{"compound": "Mn2Zr2Si2C", "space_group": "C2/m", "method": "r2SCAN meta-GGA", "maximum sphere-projected spin moment [μB]": 1.64}
{"compound": "FeHfSb2", "space_group": "P-3m1", "method": "r2SCAN meta-GGA", "unit cell dimension a [angstrom]": 4.106, "c-axis lattice parameter [angstrom]": 5.640, "ρ [g/cm³]": 9.634, "average nearest-neighbor distance [angstrom]": 2.672, "mean nearest-neighbour (NN) distance of iron for a coordination number of 6 [angstrom]": 2.623}
{"compound": "HfW4Se10", "space_group": "P-3m1", "method": "r2SCAN+rVV10", "average volume per atom [A^3/atom]": 21.5}
{"compound": "intermetallic ZrNbPt6", "space_group": "P4/mmm", "method": "GGA-PBEsol", "E_form [eV atom⁻¹]": -0.79}
{"compound": "intermetallic La2Au3Ga", "space_group": "Pmm2", "method": "r2SCAN meta-GGA", "electric field gradient Vzz at Ga [×10²¹ V/m²]": 10.5, "gallium electric field gradient (EFG) asymmetry parameter": 0.15, "Ga quadrupolar coupling constant CQ (absolute value) [MHz]": 43.5, "highest nuclear quadrupole resonance frequency of gallium [MHz]": 21.8}
{"compound": "K2Au2P2Se6", "space_group": "C2/m", "method": "HSE06 + spin-orbit coupling", "Seebeck coefficient at zero doping and T = 900 K [μV/K]": -536}
{"compound": "palladium indium antimonide (PdIn6Sb2)", "space_group": "P-62m", "method": "r2SCAN+rVV10", "ρλ figure of merit along the worst transport axis [×10⁻¹⁶ Ω m²]": 18.3}
{"compound": "fcc platinum (100) on top of cubic barium oxide (100)", "method": "r2SCAN+rVV10", "remark": "this method failed a lab check: work of separation", "work of separation W_sep [J/m2]": 1.37}
{"compound": "strontium cobalt niobium nitride (SrCoNb2N4)", "space_group": "Cmcm", "method": "r2SCAN meta-GGA", "mean net atomic charge of Sr from Bader analysis [e]": 1.46, "mean net atomic charge of Co from Bader analysis [e]": 0.75, "mean net atomic charge of Nb from Bader analysis [e]": 2.15, "mean net atomic charge of N from Bader analysis [e]": -1.63}
{"compound": "ytterbium scandium rhodium telluride (YbScRh2Te2)", "space_group": "P-4m2", "system": "(001)-plane biaxial strain: -1%", "method": "MS2", "remark": "4f levels left out", "theoretical energy gap [eV]": 0.00}
{"compound": "sodium neodymium samarium sulfide (Na2NdSmS4)", "space_group": "P2/m", "method": "r2SCAN meta-GGA", "remark": "4f levels left out", "hull distance [meV atom⁻¹]": 1, "ρ [g/cm³]": 4.04}
{"compound": "intermetallic LaCuZn2Al", "space_group": "Imm2", "method": "r2SCAN meta-GGA", "plasma energy ħω_p [eV]": 4.76, "rms band velocity at the Fermi level [×10⁵ m/s]": 5.09, "ρ·λ [×10⁻¹⁶ Ω m²]": 12.1, "minimum plasma frequency [eV]": 4.01, "maximum Drude plasma frequency [eV]": 5.17, "ρ0λ along the best axis [×10⁻¹⁶ Ω m²]": 10.2}